Calculated properties

monoclinic Hg2Cu2SiSe5 (P21) | r2SCAN+rVV10 | net magnetization 0.0 Bohr magnetons per atom
rhombohedral CoYF6 (R-3), cell parameters taken from InCoF6 | r²SCAN | net magnetization 0.5 Bohr magnetons per atom
Cs3MoF8 (Cmc21) | r2SCAN+U | net magnetization 0.1 Bohr magnetons per atom
TiGe (P-6m2), on the lattice of SnGe | r²SCAN | net magnetization 0.2 Bohr magnetons per atom